| Formula | Symmetry | Method | Result |
|---|---|---|---|
| PdTe5 | C2/m | r²SCAN | volume of the unit cell (Z = 2) 358.5 Å³; volume per atom 29.88 Å³ |
| La2CoGe2 | C2/m | PET-OMat-S (machine-learned potential) | volume of the unit cell (20 atoms) 467.7 Å³; volume per atom 23.39 Å³ |
| TiMoCu6 | Pmm2 | PBEsol | volume of the unit cell 99.87 Å³; number of formula units Z 1; volume per atom 12.48 Å³ |
| Na2K2H3Cl | I4/mmm | PBEsol | volume of the unit cell 345.5 Å³; number of atoms in the cell 16; volume per atom 21.59 Å³ |
| GaAl4As5 | I-4m2 | optB86b-vdW | volume of the unit cell 465.1 Å³; number of formula units Z 2 |
| V3B2 | P4/mbm | AM05 | volume of the unit cell 96.17 Å³; number of formula units Z 2; volume per atom 9.617 Å³ |
| PtAl3 | C2/m | PBEsol | volume of the unit cell 121.7 Å³; number of atoms in the cell 8 |
| Pb3FeF9·H2O | P-1 | r2SCAN+U | volume of the unit cell 428.5 Å³; number of formula units Z 2 |
| α-Ti | P63/mmc | r²SCAN | volume of the unit cell (2 atoms) 34.61 Å³ |
| FeGaB | R-3m | r²SCAN | volume of the unit cell (hexagonal axes) 202.3 Å³; number of formula units Z 6 |
| SrCo2Sn2 | I4/mmm | r2SCAN+rVV10 | volume of the unit cell 206.3 Å³; number of atoms in the cell 10; volume per atom 20.63 Å³ |
| Zr2VAl3 | P6_3/mmc | r²SCAN | volume of the unit cell 214.9 Å³; number of atoms in the cell 12 |
| C10H8I2N2Pt | C2/c | r2SCAN+D3(BJ) | volume of the unit cell (Z = 4) 1177 Å³ |
| NiI | Fm-3m | SevenNet-0 (machine-learned potential) | volume of the unit cell 156.6 Å³; number of atoms in the cell 8 |
| GaPOS3 | P1 | vdW-DF | volume of the unit cell (6 atoms) 133.5 Å³ |
| Zr4NiRu | I422 | HSE06 | volume of the unit cell (Z = 2) 231.3 Å³; volume per atom 19.28 Å³ |
| TlBi2Te2 | R-3m | r2SCAN+rVV10 | volume of the unit cell (hexagonal axes, 30 atoms) 1032 Å³; volume per atom 34.39 Å³ |
| (H3O)LiSO4 | Pna2_1 | r²SCAN | volume of the unit cell 395.2 Å³; number of atoms in the cell 40 |
| YCoHfN3 | Pnma | r²SCAN | volume of the unit cell 272.6 Å³; number of formula units Z 4 |
| Ti3VC3 | Cmcm | HISS | volume of the unit cell (28 atoms) 304.9 Å³ |
| Au4SrAs2 | R-3m | mBEEF | volume of the unit cell (hexagonal axes) 437.9 Å³; number of formula units Z 3 |
| MgV4Ru | I4/mcm | PBE | volume of the unit cell (24 atoms) 387.8 Å³ |
| Zr3Nb2WN6 | P3m1 | r2SCAN+SOC | volume of the unit cell 134.4 Å³; number of atoms in the cell 12 |
| V8Pd | I4/mmm | MACE-MPA-0 (machine-learned potential) | volume of the unit cell (Z = 2) 242.9 Å³; volume per atom 13.49 Å³ |
| Sn6C5Ge | P3m1 | rev-vdW-DF2 | volume of the unit cell 215.9 Å³; number of atoms in the cell 12 |
| C40 CrSi2 | P6222 | SevenNet-0 (machine-learned potential) | volume of the unit cell (9 atoms) 107.0 Å³ |
| TlNi8B15O32 | P1 | r2SCAN+U | volume of the unit cell 449.1 Å³; number of formula units Z 1 |
| RuCo2TiSi8 | P4/mmm | PBEsol | volume of the unit cell 166.6 Å³; number of atoms in the cell 12; volume per atom 13.88 Å³ |
| CsEuS2 | R-3m | PBEsol | volume of the unit cell (hexagonal axes) 353.0 Å³; number of formula units Z 3 |
| LiRuSn4 | I4/mcm | r²SCAN | volume of the unit cell 497.0 Å³; number of formula units Z 4; volume per atom 20.71 Å³ |
| double perovskite Sr2LuNbO6 | - | HSE06 | volume of the unit cell (Z = 2) 274.8 Å³; volume per atom 13.74 Å³ |
| Ta2N | P-31m | LDA | volume of the unit cell (9 atoms) 114.8 Å³ |